Computed values

crystal, space group, case, method, remark, result
Pb3C2O6F2, C2/m, -, DFT-HSE06, -, calculated bandgap 4.79 eV
"crystal of SnS grown at anion share 0.9 and a temperature of 700 °C, with sodium doping of 10^20.2 per cm³", -, -, HSE (33% exact exchange) defect energies in mass action, -, log10 of the p-type carrier density in 1/cm³ 20.21; log10 of the compensating charge concentration in cm⁻³ 17.52
PdRb2S2, Immm, -, r2SCAN+rVV10, -, enthalpy of formation -1.07 eV per atom
ordered PtGe0.5Si0.5, Pmn21, -1.5% biaxial strain parallel to (010), DFT-PBE, -, atomic volume 15.9 Å3/atom
SiNI, Pca21, -, r2SCAN+rVV10, -, maximum phonon frequency ω_max at the Gamma point (no NAC) 929 1/cm; position of the strongest Raman peak between 120 and 400 cm⁻¹ 141 1/cm; Raman scattering efficiency of the strongest peak in the 120–400 cm⁻¹ range 976.9 10⁻⁹ per cm and steradian; combined scattering efficiency of all Raman peaks from 120 to 400 cm⁻¹ (longitudinal optical phonons omitted) 1079.9 10⁻⁹ per cm and steradian; area of the dominant Raman band in the 120–400 cm⁻¹ window normalised to the whole-spectrum area 77 %
CdLiCsS2, I-4m2, -, DFT-r2SCAN, -, atomic volume 25.9 Å3/atom
OsFeTiSi, P4/nmm, -, DFT-r2SCAN, -, ρ_calc 10.73 g/cm³; energy above the convex hull of competing phases 43 meV atom⁻¹; E_coh per atom 6.13 eV per atom
GeH2I2, Fmm2, -, r2SCAN+rVV10, -, magnetic moment 0.00 μ_B/atom
BiNaTeO6, P312, -, DFT-r2SCAN, -, atomic volume 14.2 Å3/atom
IrTeI, P3m1, -, r2SCAN+rVV10, -, ρ_calc 8.86 g/cm³; energy above the convex hull of competing phases 58 meV atom⁻¹
chalcopyrite CuGaS2, I-42d, -, DFT-PBE, -, enthalpy of formation -0.59 eV per atom
zinc blende gallium(III) arsenide, -, -1% biaxial strain parallel to (001), GFN1-xTB (tight binding), -, E(ε) − E(0) 1.267 meV atom⁻¹; mean biaxial stress (tension positive) -0.865 GPa
SnAs, Pm-3m, -, DFT-r2SCAN, -, ρ_calc 7.11 g/cm³; energy above the convex hull of competing phases 399 meV atom⁻¹; E_coh per atom 2.74 eV per atom; electronic DOS g(EF) 0.54 per eV per atom
SnTh2N2Br, P4/nmm, -, DFT-r2SCAN, -, ρ_calc 8.42 g/cm³; energy above the convex hull of competing phases -53 meV atom⁻¹; E_coh per atom 6.12 eV per atom; electronic DOS g(EF) 0.13 per eV per atom
Al4As3Sb grown anion-first on GaIn3As4 that is strained by +0%, -, -, VASP (PBE), positive if it keeps its carrier in the second material, valence band discontinuity 0.0910 eV; CBO 0.650 eV
NiAs-type magnesium selenide, -, -, DFT-PBEsol, -, atomic volume 20.3 Å3/atom